1. Rb2PtI2Cl4 (space group I4/mmm): r²SCAN+rVV10 effective hole mass parallel to the ab plane 1.8 m₀, hole mass parallel to the c-axis 0.81 m₀
2. KZn₂(HPO₄)(PO₄) (space group P-1): DFT (r2SCAN) m_h* (15° from b*) 3.6 m₀, hole eff. mass (10° from a) 10 m₀
3. AgH₂F₃ (space group C2/c): DFT (r2SCAN) m_h at 12° to the (100) plane normal 5.7 m₀, b-axis hole mass m_h,b 5.8 m₀
4. CaFe2O(BO3)2 (space group R32): r²SCAN+U effective hole mass parallel to the ab plane 5.4 m₀, hole mass parallel to the c-axis 22 m₀
5. CsKZn₂Cl₆ (space group C2/c): r²SCAN+rVV10 hole effective mass at 26 degrees from the crystallographic c direction 3.0 m₀, hole mass along an axis tilted 9° from [101] 7.3 m₀, b-axis hole mass m_h,b 7.7 m₀
6. C₆H₁₀EuN₃O₁₁P₂ (space group C2/c): r²SCAN+rVV10 b-axis hole mass m_h,b 18 m₀
7. C28H28N2O4 (space group P-1): r²SCAN+rVV10 hole effective mass at 12 degrees from the crystallographic c direction 3.8 m₀, m_h at 19° to the (100) plane normal 7.7 m₀, m_h* (9° from b*) 18 m₀
8. Li₄TiSnO₆ (space group C2): DFT (r2SCAN) hole effective mass at 10° from the normal to the ab plane 1.4 m₀, hole eff. mass (10° from a) 3.6 m₀, b-axis hole mass m_h,b 11 m₀
9. LiICl₆ (space group C2/m): r²SCAN+rVV10 hole effective mass at 4 degrees from the crystallographic c direction 1.0 m₀, b-axis hole mass m_h,b 4.5 m₀, m_h at 4° to the (100) plane normal 9.2 m₀
10. Al₂V₂O₇ (space group C2/c): r²SCAN+U hole eff. mass (20° from a) 2.5 m₀, hole effective mass at 20° from the normal to the ab plane 5.8 m₀, b-axis hole mass m_h,b 6.7 m₀
11. Na2NiGaF7 (space group Imma): r²SCAN+U m_h* (∥ a) 1.8 m₀, hole mass parallel to the c-axis 46 m₀
12. Rb₂ThCl₄F₂ (space group C2/m): r²SCAN+rVV10 hole mass along an axis tilted 20° from [101] 1.1 m₀, hole mass along an axis tilted 19° from [10−1] 7.4 m₀, b-axis hole mass m_h,b 8.7 m₀
13. Ag₂MnF₈ (space group P-3m1): r²SCAN+U effective hole mass parallel to the ab plane 7.3 m₀, hole mass parallel to the c-axis 0.20 m₀
14. Rb2Li3Cl5 (space group Immm): DFT (r2SCAN) b-axis hole mass m_h,b 2.4 m₀
15. TlGaGeF₆ (space group C2): DFT (r2SCAN) b-axis hole mass m_h,b 6.1 m₀, hole effective mass at 6 degrees from the crystallographic c direction 8.5 m₀, m_h at 6° to the (100) plane normal 15 m₀
16. zeolite Li-A(BW) (LiAlSiO₄·H₂O): DFT (r2SCAN) m_h* (∥ a) 3.8 m₀, hole mass parallel to the c-axis 14 m₀, b-axis hole mass m_h,b 16 m₀
17. Ba3AlO4F (space group Pnma): DFT (r2SCAN) b-axis hole mass m_h,b 1.9 m₀, hole mass parallel to the c-axis 5.3 m₀, m_h* (∥ a) 18 m₀
18. CaZnOSe (space group Pnma): DFT (r2SCAN) b-axis hole mass m_h,b 0.20 m₀, hole mass parallel to the c-axis 1.7 m₀, m_h* (∥ a) 2.2 m₀
19. CsCrVCl₆ (space group P312): r²SCAN+U+rVV10 effective hole mass parallel to the ab plane 40 m₀
20. PrOI (space group P4/nmm): r²SCAN+rVV10 effective hole mass parallel to the ab plane 0.94 m₀, hole mass parallel to the c-axis 1.6 m₀
21. KCaDyCl₆ (space group P-31c): r²SCAN+rVV10 effective hole mass parallel to the ab plane 16 m₀, hole mass parallel to the c-axis 2.1 m₀
22. Rb2PmYSe4 (space group P2/m): r²SCAN+rVV10 m_h* (∥ a) 0.53 m₀, b-axis hole mass m_h,b 0.53 m₀, effective mass of holes along c* 3.2 m₀
23. LaCuPI (space group R-3m): r²SCAN+rVV10 effective hole mass parallel to the ab plane 2.4 m₀, hole mass parallel to the c-axis 7.4 m₀
24. LiYSiO₄ (space group Pnma): DFT (r2SCAN) b-axis hole mass m_h,b 1.6 m₀, hole mass parallel to the c-axis 12 m₀